Calculated properties

Crystal	Functional	Remark	Harmonic heat capacity (500 K) [J/(g K)]	Harmonic heat capacity (600 K) [J/(g K)]
a-Nb2O5-TiO2-WO3-SiO2 (28.2 mol% Nb2O5, 14.1 mol% WO3 and 9 mol% SiO2, balance TiO2)	r2SCAN+rVV10	a learned potential made the glass	0.608	0.632
Si23Ta77 metallic glass	r2SCAN	a learned potential made the glass	0.166	0.168